Computed values

At the PBEsol level, Cu2 Ni1 (Fm-3m) shows a unit cell volume (Z = 4) of 156.1 Å³ and a volume per atom of 13.01 Å³.